First-principles data

| Compound | Space group | System | Functional | Remark | Result | experiment |
|---|---|---|---|---|---|---|
| cubic CaSn₃ | Pm-3m, cubic | - | DFT-r2SCAN | - | number of electrons in occupied 5s states per Sn atom 1.7; centre of gravity of the occupied Sn 5s states with respect to the Fermi energy -6.91 eV; number of electrons in occupied 5p states per Sn atom 2.7; centre of gravity of the occupied Sn 5p states with respect to the Fermi energy -2.90 eV | - |
| non-crystalline Si₄₆N₁₉H₃₅ (1.956 g/cc) | - | - | r2SCAN with HSE06's shift | a learned potential made the glass; this method failed a lab check: refractive index | index of refraction (n) for 633 nm light 2.620 | - |
| film of P-3m1 Ge₂Sb₂Te₅(0001) on C2/c GdNbO₄(010) | - | - | r2SCAN+rVV10 with HSE06 band edges | 4f levels left out | valence band step from GdNbO₄ to Ge₂Sb₂Te₅ 3.28 eV; conduction band step from GdNbO₄ to Ge₂Sb₂Te₅ -1.58 eV | - |
| cubic Cu₃ZnFe₄O₁₂ | Im-3, cubic | - | r2SCAN+U | - | interband ε_2 at 0.5 eV 14; interband ε_2 at 0.75 eV 8.4; interband ε_2 at 1 eV 12; interband ε_2 at 1.25 eV 12; interband ε_2 at 1.5 eV 7.5; interband ε_2 at 2 eV 6.3 | - |
| GaAl3P3Sb | Pmm2 | - | DFT-PBEsol | doubtful | average high-frequency dielectric constant 10.07; orientationally averaged refractive index in the long-wavelength limit 3.173 | - |
| F-43m SiGe(110) on F-43m DyNiSb(110) | - | - | r2SCAN+rVV10 with HSE06 band edges | 4f levels left out | valence band step from DyNiSb to SiGe 0.0905 eV; conduction band step from DyNiSb to SiGe 0.667 eV | - |
| ordered Hf₀.₅Zr₀.₅O₂ | Pc, monoclinic | Y_Zr-La_Zr complex, ordered alloy phase | DFT-r2SCAN | - | E_bind (energy cost of separating the pair) for (La_Zr–Y_Zr)⁰ formed from La_Zr⁰ + Y_Zr⁰ 0.17 eV; E_bind (energy cost of separating the pair) for (La_Zr–Y_Zr)²⁻ formed from La_Zr⁻ + Y_Zr⁻ -0.16 eV | - |
| hexagonal Cr₄InGeN₂ | P-6m2, hexagonal | - | DFT-r2SCAN | - | 3d-projected local density of states at the Fermi level per eV per chromium atom 0.59; 5s-projected local density of states at the Fermi level per eV per indium atom 0.023; 5p-projected local density of states at the Fermi level per eV per indium atom 0.17; 4s-projected local density of states at the Fermi level per eV per germanium atom 0.014; 4p-projected local density of states at the Fermi level per eV per germanium atom 0.28; 2p-projected local density of states at the Fermi level per eV per nitrogen atom 0.081 | - |
| Na2CdSiSeTe3 | Cm | - | DFT-PBEsol | - | VRH shear modulus G 7.60 GPa; Young's modulus (Voigt–Reuss–Hill average) 20.55 GPa; ν_H 0.352; isotropic aggregate V_P 2.728 km s⁻¹; aggregate shear-wave velocity V_S 1.304 km s⁻¹ | - |
| TbErO2(O2) | Cm | - | DFT-r2SCAN | 4f levels left out | energy above the hull (EAH) 5 meV per atom; calculated density 8.51 g/cm^3 | - |
| monoclinic CrO₂Cl₂ | P2₁, monoclinic | - | r2SCAN+rVV10 | - | effective mass of electrons 8.50 m_e | - |
| monoclinic ordered In₀.₁₂₅Ga₀.₈₇₅N | Cm, monoclinic | Vac_Ga center, site 2a: 0.09 0 0.67 | r2SCAN with HSE06 band edges | further charges may be stable | zero-phonon line energy E_ZPL for capture of a hole by the defect with charge 0 1.55 eV; E_rel (h⁺ capture at q = 0) 0.65 eV; avg. phonon energy (h⁺ capture at q = 0) 65 meV; lower bound on the Huang–Rhys factor S for hole capture in charge state 0 10.1; classical barrier height E_b for nonradiative h⁺ capture at q = 0 0.31 eV; vertical emission energy for radiative hole capture by the 0 state 0.89 eV | - |
| WRu2In | Fm-3m | - | HSE12s | - | calculated band-gap energy 0.00 eV | - |
| R32 Ni₃S₂(10-11)/Fm-3m Ag(100) stack | - | - | r2SCAN+rVV10 | - | ideal work of separation 1.56 J m⁻²; minimum interfacial distance 2.55 Å; ΔΦ (Ni₃S₂ relative to Ag) 0.348 eV | - |
| orthorhombic Na₃BeAlSi₂O₈ | P2₁2₁2, orthorhombic | conduction electrons | r2SCAN + SOC | - | Seebeck coefficient α for a doping density of 1e+18/cm³ at 900 K -547 μV K⁻¹; Seebeck coefficient α for a doping density of 1e+19/cm³ at 900 K -350 μV K⁻¹; Seebeck coefficient α for a doping density of 1e+20/cm³ at 900 K -166 μV K⁻¹ | - |
| trigonal Ti₆CN | P-31c, trigonal | - | DFT-r2SCAN | - | DOS within ~0.4 eV of E_F 0.838 states/eV per atom | - |
| tetragonal Rb₂MgSiSe₄ | I-42m, tetragonal | keeping the Rb₂MgSiS₄ lattice | MACE-MPA-0 (machine-learned potential) | - | lowest Γ-point phonon frequency excluding acoustic modes (imaginary reported as negative) 52.68 cm⁻¹ | - |
| cubic Ba₂TiGeO₆ | Fm-3m, cubic | - | DFT-PBEsol | - | bulk modulus B_0 177 GPa | - |
| Na2ScBiS4 | P2/m | - | DFT-HSE06 | - | heat of formation -1.36 eV/atom | - |
| tetragonal ScZrS (100) surface | P4/nmm, tetragonal | 9.0 Å slab | SG4 | - | calculated band-gap energy 0.00 eV | - |
| tetragonal TiMoN | P4/nmm, tetragonal | - | r2SCAN+SOC | - | heat of formation -1.19 eV/atom | - |
| trigonal ordered Ga₀.₅Al₀.₅N | P3m1, trigonal | Vac_Ga center | r2SCAN with HSE06 band edges | - | ZPL (e⁻ capture at q = 0) 2.43 eV; reorganisation energy λ for electron capture by a centre of charge 0 0.52 eV; average phonon energy ⟨ħω⟩ for electron trapping at a defect of charge 0 60 meV; lower limit of the Huang-Rhys parameter for electron capture at q = 0 8.7; classical barrier for electron capture by multiphonon emission at a center of charge 0 1.73 eV; emission peak energy for radiative electron capture in charge state 0 1.90 eV | - |
| Zr3RhPdAuZn3 | P-6 | - | DFT-r2SCAN | - | V_zz at the Zr nucleus 2.96 ×10²¹ V/m²; (V_xx − V_yy)/V_zz at the Zr site 0.60; magnitude of the Zr quadrupole coupling constant 12.6 MHz; highest NQR transition frequency for Zr 3.56 MHz; V_zz at the Rh nucleus 15.6 ×10²¹ V/m²; (V_xx − V_yy)/V_zz at the Rh site 0.00 | - |
| film of Pbam PbZrO₃(001) on P2₁3 ZrOS(100) | - | - | r2SCAN+rVV10 with HSE06 band edges | - | valence band step from ZrOS to PbZrO₃ -0.912 eV; conduction band step from ZrOS to PbZrO₃ -0.861 eV | - |
| triclinic C₁₄H₂₈N₂O₄ | P-1, triclinic | - | r2SCAN+rVV10 | - | V_zz at the N nucleus 2.68 ×10²¹ V/m²; (V_xx − V_yy)/V_zz at the N site 0.45; magnitude of the N quadrupole coupling constant 1.33 MHz; highest NQR transition frequency for N 1.14 MHz | - |
| tetragonal ordered Zr₂Ge₀.₅Si₀.₅ | I422, tetragonal | - | PET-MAD-S 1.6 (machine-learned potential) | - | bulk modulus B_0 111 GPa | - |
| hexagonal Hf₃Ti₂Ir₃ | P6₃/mcm, hexagonal | - | DFT-r2SCAN | - | Bader partial charge averaged over Hf sites 1.43 e; Bader partial charge averaged over Ti sites 1.34 e; Bader partial charge averaged over Ir sites -2.32 e | - |
| trigonal Mg₂Y₃Al | P-3m1, trigonal | - | PET-OMAD-S (machine-learned potential) | without LO-TO splitting | maximum zone-center phonon frequency (no LO-TO splitting) 235 cm⁻¹ | - |
| high-temperature hexagonal barium aluminate | - | - | DFT-HSE06 | - | calculated minimum direct energy gap 5.81 eV | BaAl2O4 (P63): band gap 5.8 eV (approximate) |
| rhombohedral AgIrS₂ | R-3m, rhombohedral | - | SCAN | doubtful: it includes the strain energy of another functional's geometry | heat of formation -0.26 eV/atom | - |
| orthorhombic BaSrMgSbP | Cmc2₁, orthorhombic | - | r2SCAN+rVV10 | - | averaged Ba self-IFC 63 N/m; averaged Sr self-IFC 77 N/m; averaged Mg self-IFC 73 N/m; averaged Sb self-IFC 84 N/m; averaged P self-IFC 86 N/m | - |
| La2Pd6Ge3 | P-62m | - | DFT-r2SCAN | - | CIELAB lightness 78; CIELAB red-green coordinate a* -3; b* (CIELAB color) 2; colour coordinate C* (CIELAB) 4 | - |